We ran PBEsol on Al₃Ge₂La₃Rh in P6̄2m, No. 189 and found that its bulk modulus is 83 GPa.

We ran r²SCAN+rVV10 on HgLiS₄Ta in I4̄, No. 82 and found that its bulk modulus is 26 GPa.

When B₄Ca₂CoRh₄ in Fmmm, No. 69 is calculated with r2SCAN, the bulk modulus is 168 GPa.

We ran r2SCAN on BaKNb₂O₆ in Fm3̄m, No. 225 and found that its bulk modulus is 192 GPa.

We ran optB86b-vdW on AlB2-type TiB2 in P6/mmm and found that its bulk modulus is 257 GPa. Measurements on TiB2 (P6/mmm) find a bulk modulus of 237 GPa.

When As₂GaIn₃Sb₂ in Cm, No. 8 is calculated with PBEsol, the bulk modulus is 51 GPa.

When Co₂CuPt₉ in P4/mmm, No. 123 is calculated with r2SCAN, the bulk modulus is 243 GPa.

We ran r2SCAN on BaSe₂Tl₂ in R3̄m, No. 166 and found that its bulk modulus is 22 GPa.

When Cu₃Ga₂In₃P₂S₆ in P4̄2c, No. 112 is calculated with r²SCAN+rVV10, the bulk modulus is 79 GPa.

We ran r2SCAN on Au₃P₇Sn in P2₁/m, No. 11 and found that its bulk modulus is 94 GPa.

When AgCu₃Mn₄O₁₂ in Im3̄, No. 204 is calculated with r²SCAN+U, the bulk modulus is 208 GPa.

We ran r²SCAN+rVV10 on Cs₂F₅Pr in Pnma, No. 62 and found that its bulk modulus is 38 GPa.